r²SCAN+rVV10 gives Au2In2SeS3 (space group C2) a computed direct-gap volume deformation potential a_V of 2.84 eV and a bulk modulus of 44.3 GPa.

r²SCAN+rVV10 gives MnAs2S4 (space group C2/m) a computed direct-gap volume deformation potential a_V of -2.83 eV, a fractional change in magnetic moment per fractional change in volume of 0.08 and a bulk modulus of 23.2 GPa.

r²SCAN+rVV10 gives Be1 Cd1 Te2 (space group #8) a computed direct-gap volume deformation potential a_V of -3.37 eV and a bulk modulus of 50.1 GPa.

DFT (r2SCAN) gives orthorhombic NbO(PO4) (space group Pnma) a computed direct-gap volume deformation potential a_V of -3.67 eV and a bulk modulus of 152 GPa.

r²SCAN+rVV10 gives Ba1 S4 W1 (space group #88) a computed direct-gap volume deformation potential a_V of 1.65 eV and a bulk modulus of 36.0 GPa.

r²SCAN+U gives La1 O3 V1 (space group #14) a computed direct-gap volume deformation potential a_V of 0.94 eV and a bulk modulus of 177 GPa.

DFT (r2SCAN) gives Mn3 S12 Sb4 Sm2 (space group #2) (remark: 4f levels left out; 4f moments left out) a computed direct-gap volume deformation potential a_V of 3.32 eV, a fractional change in magnetic moment per fractional change in volume of 0.10 and a bulk modulus of 43.3 GPa.